DFT results

Calculations on AgZnInTe₂Se [No. 1] with r2SCAN+D4+SOC (remark: doubtful: it includes the strain energy of another functional's geometry) yield a mixing enthalpy with respect to Cm AgZnInTe₃ and Cm AgZnInSe₃ of 6.480 meV/atom.